rVV10 gives C₄N₅S₃ [P1̄] a unit cell volume (Z = 2) of 325.3 Å³.